At the r2SCAN+rVV10 level, AlSe (C2/m) shows an energy above hull of 71 meV/atom, a cohesive energy of 3.98 eV/atom and a density of 3.36 g/cm³.
According to HSE06 hybrid DFT, Ta₄GaB (P4/mcc) (remark: doubtful: it includes the strain energy of another functional's geometry) has a formation energy of -0.54 eV/atom.
According to r2SCAN+rVV10, a film of F4̄3m TiCoSb(100) on Fm3̄m MgO(100) has a work of separation of 1.01 J/m², a shortest distance across of 1.96 Å and an interface dipole of 0.878 eV.
At the r2SCAN+rVV10 level, SrSnS₂ (Pmc2₁) shows a distance to the next valence band of 0.10 eV.
According to r2SCAN meta-GGA, PdAuV₂S₄ (P3̄m1) has a calculated band gap of 0.00 eV.
At the PET-OMAD-S (machine-learned potential) level, CaPdCuGa₂ (I4̄m2) shows a formation energy of -0.51 eV/atom.
At the HSE06 hybrid DFT level, a (112̄0)-oriented surface of In₄P₃As (R3m) (film 10.5 angstroms in thickness) shows a mean distance to the nearest neighbour of 2.546 Å, a distance between the film's outermost nuclei of 9.158 Å and a shortest distance between two atoms of 2.508 Å.
At the r2SCAN+rVV10 level, BaAgAuSiTe4 (C2) shows a highest phonon frequency of 367 cm-1, a highest longitudinal phonon frequency at gamma of 364 cm-1, a mean phonon frequency of 116 cm-1, a Debye temperature of the mean phonon frequency of 222 K, a widest phonon gap of 153 cm-1 and a zero point energy of 21.5 meV/atom.
At the r2SCAN+SOC level, a (101̄0)-oriented surface of Zr₃Rh₂PdAl₃ (P6̄2m) (film 12.3 angstroms in thickness) shows a density of states within about 0.2 eV of the Fermi level of 0.669 states/eV per atom.
At the r2SCAN+U level, Li₂NiO₂ (P3̄m1) shows an energy above hull of 0.0 meV/atom and a density of 4.18 g/cm³.
At the r2SCAN meta-GGA level, LaPd₂Pt (P4/mmm) shows an electrons per atom (filled shells, Pt 5d) of 9.0 and a band centre from the Fermi level (filled shells, Pt 5d) of -2.65 eV.
At the HSE06 hybrid DFT level, Sr2YPaP4 (P2/m) shows a calculated band gap of 0.77 eV.
At the r2SCAN meta-GGA level, Y₂Cu₃Au (Fmmm) shows a permittivity at 633 nm (ε1) of -13 and a permittivity at 633 nm (ε2) of 8.7.
According to r2SCAN meta-GGA, WRu₃ (I4/mmm) has a bulk modulus of 332 GPa.
At the r2SCAN+SOC level, Cs₂NaLuF₆ (Fm3̄m) shows a valence spin splitting of 0.00 meV, a valence spin splitting coefficient α of 0.00 eV Å, a conduction spin splitting of 0.00 meV and a conduction spin splitting coefficient α of 0.00 eV Å.
At the r2SCAN meta-GGA level, RbK2HoV2O8 (P-3m1) shows an electron density of states mass of 2.7 m_e, an effective density of conduction states at 300 K of 1.1e+20 per cm³, a distance to the next conduction band of 0.00 eV, a hole mass of 3.5 m_e, a hole density of states mass of 9.9 m_e and an effective density of valence states at 300 K of 7.9e+20 per cm³.
At the r2SCAN+rVV10 level, YBi₂CuO₆ (Pbca) (non-spin-polarized) shows a density of 7.74 g/cm³ and a cohesive energy of 4.86 eV/atom.
According to Boltzmann equation in r2SCAN, TaRhSn (F4̄3m) has a share of the lattice thermal conductivity that is tunnelling between modes at 300 K by the Boltzmann equation in r2SCAN of 0.41 %, a ratio of the best direction's lattice thermal conductivity to the worst's at 300 K by the Boltzmann equation in r2SCAN of 1.00, a lattice thermal conductivity in its worst direction at 300 K by the Boltzmann equation in r2SCAN of 19.14 W/(m K), a mean width of the phonons, as a share of their frequency, at 300 K by the Boltzmann equation in r2SCAN of 0.56 % and a mean lattice thermal conductivity in r2SCAN at 300 K of 19.1 W/(m K).
At the r2SCAN meta-GGA level, LaMoO4Br (Pc) (remark: signs depend on the cell's orientation) shows a Pockels coefficient (r42) of 2.51 pm/V, a Pockels coefficient (r33) of 1.36 pm/V, a Pockels coefficient (r23) of 0.78 pm/V, a Pockels coefficient (r13) of -0.41 pm/V, a Pockels coefficient (r62) of -0.07 pm/V and a Pockels coefficient (r21) of -0.06 pm/V.
According to optB86b-vdW, Sc₄AsS₄ (I4/m) has a formation energy of -1.93 eV/atom.
According to r2SCAN meta-GGA, SrZr4N6 (Cmcm) (at 600 K) has a lattice thermal conductivity (a) of 8.3 W/(m K), a lattice thermal conductivity (b) of 4.5 W/(m K) and a lattice thermal conductivity (c) of 3.6 W/(m K).
At the r2SCAN meta-GGA level, La₆Ru₂Sn (C2/m) shows a formation energy of -0.41 eV/atom.
At the rVV10 level, GaSb3Se4Te2 (R3m) (+1.6% biaxial strain in the (0001) plane, other dimensions held) shows a lowest optical phonon at the zone centre (negative if imaginary) of -36.62 cm⁻¹.
At the r2SCAN+U+rVV10 level, TlInVBr6 (P-31c) shows a magnetic moment of 0.00 μB/atom.
According to r2SCAN meta-GGA, CaC2-type LuC₂ has an interband ε2 (3 eV) of 0.08 and an interband ε2 (5 eV) of 3.0.
At the r2SCAN meta-GGA level, Sr2CaPt7Al2 (R-3m) shows a reflectance (450 nm) of 57 %, a reflectance (550 nm) of 58 %, a reflectance (633 nm) of 58 % and a reflectance (650 nm) of 58 %.
According to r2SCAN meta-GGA, PuCu₂Si₂ (I4/mmm) has a mean Bader charge (Pu) of 1.40 e, a mean Bader charge (Cu) of -0.30 e and a mean Bader charge (Si) of -0.40 e.
According to r2SCAN meta-GGA, K₂BaSb₂O₇ (I4/mmm) has a formation energy of -1.97 eV/atom.
At the r2SCAN+rVV10 level, Hg₂NbF₆ (P3̄1m) shows an interband ε2 (0.5 eV) of 0.00, an interband ε2 (0.75 eV) of 0.00, an interband ε2 (1 eV) of 0.00, an interband ε2 (1.25 eV) of 0.00, an interband ε2 (1.5 eV) of 0.00 and an interband ε2 (2 eV) of 0.02.
According to HSE06+SOC, holes in SnI₂ (C2/m) has a Seebeck coefficient at 300 K (doping 1e+18 per cm³) of 499 μV/K, a Seebeck coefficient at 300 K (doping 1e+19 per cm³) of 304 μV/K, a Seebeck coefficient at 300 K (doping 1e+20 per cm³) of 139 μV/K and a Seebeck coefficient at 300 K (doping 1e+21 per cm³) of 52 μV/K.
According to HSE06 hybrid DFT, TiNb₂Co (Imm2) (using the TiMo₂Co cell parameters) has a mean Fermi velocity of 3.471 10⁵ m/s.
According to r2SCAN meta-GGA, Al₂CO (I4̄2d) has a strongest Raman line of 457 cm-1, a strongest Raman line percent of area of 65, a strongest Raman line efficiency of 690 ×10⁻⁹ per cm per sr, a total Raman efficiency of 1100 ×10⁻⁹ per cm per sr and a mean electronic permittivity of 5.07.